Calculated properties

r²SCAN + spin-orbit coupling run on Ca6Ge2O [No. 225] (remark: The undoped crystal's own electrons and holes change the coefficient by 10 μV/K or more up to 10¹⁹ per cm³ at 600 K and up to 10²⁰ at 900 K, and the second set's often at heavier doping and lower temperature too. Those values, of which some even have their sign reversed, hang on the gap, and on giving electrons and holes the same relaxation time. r2SCAN usually makes a gap too narrow. HSE06 gives these bands a gap of 0.79 eV) finished: undoped Seebeck coefficient with scattering by density of states (300 K) = -872 μV/K, undoped Seebeck coefficient with scattering by density of states (600 K) = -413 μV/K, undoped Seebeck coefficient with scattering by density of states (900 K) = -266 μV/K
r²SCAN + spin-orbit coupling run on tantalum platinum sulfide TaPtS5 [No. 63] (remark: The undoped crystal's own electrons and holes change the coefficient by 10 μV/K or more up to 10²⁰ per cm³ at 300 K, up to 10²¹ at 600 K and up to 10²¹ at 900 K, and the second set's often at heavier doping and lower temperature too. Those values hang on the overlap, and on giving electrons and holes the same relaxation time. r2SCAN can close a real gap. HSE06 gives these bands no gap) finished: undoped Seebeck coefficient with scattering by density of states (300 K) = -24 μV/K, undoped Seebeck coefficient with scattering by density of states (600 K) = -37 μV/K, undoped Seebeck coefficient with scattering by density of states (900 K) = -38 μV/K
HSE06 + spin-orbit coupling run on ZnSiAsP [No. 9] finished: undoped Seebeck coefficient with scattering by density of states (900 K) = -184 μV/K
r²SCAN + spin-orbit coupling run on lutetium magnesium germanide Lu2MgGe2 [No. 127] (remark: The undoped crystal's own electrons and holes change the coefficient by 10 μV/K or more up to 10²¹ per cm³ at 300 K, up to 10²¹ at 600 K and up to 10²¹ at 900 K, and the second set's often at heavier doping and lower temperature too. Those values hang on the overlap, and on giving electrons and holes the same relaxation time. r2SCAN can close a real gap. HSE06 gives these bands no gap) finished: undoped Seebeck coefficient with scattering by density of states (300 K) = 8 μV/K, undoped Seebeck coefficient with scattering by density of states (600 K) = 10 μV/K, undoped Seebeck coefficient with scattering by density of states (900 K) = 10 μV/K
r²SCAN + spin-orbit coupling run on Zr2NiRuSb2 [I-42d] (remark: The undoped crystal's own electrons and holes change the coefficient by 10 μV/K or more up to 10¹⁸ per cm³ at 600 K and up to 10¹⁹ at 900 K, and the second set's often at heavier doping and lower temperature too. Those values, of which some even have their sign reversed, hang on the gap, and on giving electrons and holes the same relaxation time. HSE06 gives these bands a gap of 0.83 eV) finished: undoped Seebeck coefficient with scattering by density of states (300 K) = 476 μV/K, undoped Seebeck coefficient with scattering by density of states (900 K) = -173 μV/K
HSE06 + spin-orbit coupling run on stannite-type Cu2ZnGeS4 finished: undoped Seebeck coefficient with scattering by density of states (900 K) = -881 μV/K
r²SCAN + spin-orbit coupling run on iridarsenite (IrAs2) [No. 14] (remark: The undoped crystal's own electrons and holes change the coefficient by 10 μV/K or more up to 10¹⁸ per cm³ at 900 K, and the second set's often at heavier doping and lower temperature too. Those values hang on the gap, and on giving electrons and holes the same relaxation time. r2SCAN usually makes a gap too narrow. HSE06 gives these bands a gap of 1.28 eV) finished: undoped Seebeck coefficient with scattering by density of states (600 K) = 367 μV/K, undoped Seebeck coefficient with scattering by density of states (900 K) = 218 μV/K
r²SCAN + spin-orbit coupling run on ordered MoSe1.5S0.5 [No. 156] (remark: The undoped crystal's own electrons and holes change the coefficient by 10 μV/K or more up to 10¹⁹ per cm³ at 900 K, and the second set's often at heavier doping and lower temperature too. Those values hang on the gap, and on giving electrons and holes the same relaxation time. r2SCAN usually makes a gap too narrow. HSE06 gives these bands a gap of 1.19 eV) finished: undoped Seebeck coefficient with scattering by density of states (600 K) = 262 μV/K, undoped Seebeck coefficient with scattering by density of states (900 K) = 223 μV/K
r²SCAN + spin-orbit coupling run on Ge4As2Te7 [R-3m] (remark: The undoped crystal's own electrons and holes change the coefficient by 10 μV/K or more up to 10¹⁸ per cm³ at 300 K, up to 10¹⁹ at 600 K and up to 10²⁰ at 900 K, and the second set's often at heavier doping and lower temperature too. Those values hang on the gap, and on giving electrons and holes the same relaxation time. r2SCAN can close a real gap) finished: undoped Seebeck coefficient with scattering by density of states (900 K) = 49 μV/K
HSE06 + spin-orbit coupling run on Al8C3N4 [R-3m] finished: undoped Seebeck coefficient with scattering by density of states (300 K) = -8 μV/K, undoped Seebeck coefficient with scattering by density of states (600 K) = -46 μV/K, undoped Seebeck coefficient with scattering by density of states (900 K) = -67 μV/K
r²SCAN + spin-orbit coupling run on bismuth sulfide BiS2 [No. 12] (remark: The undoped crystal's own electrons and holes change the coefficient by 10 μV/K or more up to 10¹⁸ per cm³ at 900 K, and the second set's often at heavier doping and lower temperature too. Those values hang on the gap, and on giving electrons and holes the same relaxation time. r2SCAN usually makes a gap too narrow. HSE06 gives these bands a gap of 1.23 eV) finished: undoped Seebeck coefficient with scattering by density of states (600 K) = -403 μV/K, undoped Seebeck coefficient with scattering by density of states (900 K) = -210 μV/K
r²SCAN + spin-orbit coupling run on Ba-Pb compound Ba2Pb [No. 62] (remark: The undoped crystal's own electrons and holes change the coefficient by 10 μV/K or more up to 10¹⁸ per cm³ at 300 K, up to 10¹⁹ at 600 K and up to 10²⁰ at 900 K, and the second set's often at heavier doping and lower temperature too. Those values, of which some even have their sign reversed, hang on the gap, and on giving electrons and holes the same relaxation time. r2SCAN usually makes a gap too narrow) finished: undoped Seebeck coefficient with scattering by density of states (300 K) = -174 μV/K, undoped Seebeck coefficient with scattering by density of states (600 K) = -129 μV/K, undoped Seebeck coefficient with scattering by density of states (900 K) = -107 μV/K
r²SCAN + spin-orbit coupling run on tungsten nickel phosphide WNiP2 [No. 194] (remark: The undoped crystal's own electrons and holes change the coefficient by 10 μV/K or more up to 10²¹ per cm³ at 300 K, up to 10²¹ at 600 K and up to 10²¹ at 900 K, and the second set's often at heavier doping and lower temperature too. Those values, of which some even have their sign reversed, hang on the overlap, and on giving electrons and holes the same relaxation time. r2SCAN can close a real gap. HSE06 gives these bands no gap) finished: undoped Seebeck coefficient with scattering by density of states (900 K) = 10 μV/K
HSE06 + spin-orbit coupling run on Li-Ir-Ga compound Li2IrGa [No. 216] finished: undoped Seebeck coefficient with scattering by density of states (300 K) = -3 μV/K, undoped Seebeck coefficient with scattering by density of states (600 K) = -8 μV/K, undoped Seebeck coefficient with scattering by density of states (900 K) = -11 μV/K
HSE06 + spin-orbit coupling run on ordered CdTe0.5Se0.5 [No. 156] finished: undoped Seebeck coefficient with scattering by density of states (600 K) = -663 μV/K, undoped Seebeck coefficient with scattering by density of states (900 K) = -453 μV/K
r²SCAN + spin-orbit coupling run on Y2Se2S [No. 63] (remark: The undoped crystal's own electrons and holes change the coefficient by 10 μV/K or more up to 10¹⁸ per cm³ at 900 K, and the second set's often at heavier doping and lower temperature too. Those values hang on the gap, and on giving electrons and holes the same relaxation time. r2SCAN usually makes a gap too narrow. HSE06 gives these bands a gap of 1.27 eV) finished: undoped Seebeck coefficient with scattering by density of states (600 K) = -130 μV/K, undoped Seebeck coefficient with scattering by density of states (900 K) = -143 μV/K
HSE06 + spin-orbit coupling run on ruthenium bromide RuBr3 [No. 59] finished: undoped Seebeck coefficient with scattering by density of states (600 K) = -884 μV/K, undoped Seebeck coefficient with scattering by density of states (900 K) = -608 μV/K
HSE06 hybrid DFT run on rock salt DyAs finished: undoped Seebeck coefficient with scattering by density of states (300 K) = -5 μV/K, undoped Seebeck coefficient with scattering by density of states (600 K) = -8 μV/K, undoped Seebeck coefficient with scattering by density of states (900 K) = -9 μV/K
r²SCAN + spin-orbit coupling run on cubic Na3Sb [Fm-3m] (remark: The undoped crystal's own electrons and holes change the coefficient by 10 μV/K or more up to 10¹⁸ per cm³ at 900 K, and the second set's often at heavier doping and lower temperature too. Those values hang on the gap, and on giving electrons and holes the same relaxation time. r2SCAN usually makes a gap too narrow. HSE06 gives these bands a gap of 0.96 eV) finished: undoped Seebeck coefficient with scattering by density of states (600 K) = -850 μV/K, undoped Seebeck coefficient with scattering by density of states (900 K) = -594 μV/K
r²SCAN + spin-orbit coupling run on MgHgS2 [P-4m2] finished: undoped Seebeck coefficient with scattering by density of states (900 K) = -825 μV/K
HSE06 + spin-orbit coupling run on ZnGa2Te4 [P-42m] finished: undoped Seebeck coefficient with scattering by density of states (600 K) = -731 μV/K, undoped Seebeck coefficient with scattering by density of states (900 K) = -498 μV/K